## Cl<sub>4</sub>CuY (I-4)
r²SCAN+D3(BJ)+SOC results
unit cell volume: 321.1 Å³
number of atoms in the cell: 12
volume per atom: 26.75 Å³

## CrO<sub>6</sub>TeY (P-31c)
HSE06 hybrid DFT results
unit cell volume: 219.6 Å³
number of atoms in the cell: 18
volume per atom: 12.20 Å³

## SSe<sub>3</sub>SiSn<sub>2</sub> (Cm)
HSE06 hybrid DFT results
unit cell volume: 436.3 Å³
number of formula units Z: 2

## CCr<sub>2</sub>Ru<sub>2</sub> (P-3m1)
r2SCAN meta-GGA results
volume of the unit cell (5 atoms): 56.45 Å³
volume per atom: 11.29 Å³

## F<sub>6</sub>HfZn (R-3)
r2SCAN meta-GGA results
cell volume V (hexagonal axes, Z = 3): 347.8 Å³
volume per atom: 14.49 Å³

## C<sub>4</sub>HfTi<sub>5</sub> (P3m1)
HSE12s results
cell volume V: 125.8 Å³
number of atoms in the cell: 10

## Al<sub>3</sub>AsInP<sub>3</sub> (Pmm2)
DFT-LDA results
volume of the conventional unit cell (8 atoms): 173.4 Å³

## ScAuSnS4 (Imma)
r²SCAN+D3(BJ)-ATM results
conventional cell volume (Z = 4): 607.4 Å³

## IrPdZr<sub>2</sub> (P2<sub>1</sub>/m)
r2SCAN meta-GGA results
cell volume V (Z = 2): 149.4 Å³
volume per atom: 18.68 Å³

## AlFe<sub>6</sub>V<sub>5</sub> (Immm)
r2SCAN meta-GGA results
cell volume V: 300.7 Å³
number of formula units Z: 2
volume per atom: 12.53 Å³

## Ag<sub>2</sub>NbO<sub>6</sub>Ta (R3)
MACE-MPA-0 (machine-learned potential) results
cell volume (hexagonal axes): 380.4 Å³
number of formula units Z: 3

## H<sub>6</sub>PtZn (R-3)
r2SCAN meta-GGA results
unit-cell volume (hexagonal axes, Z = 3): 205.0 Å³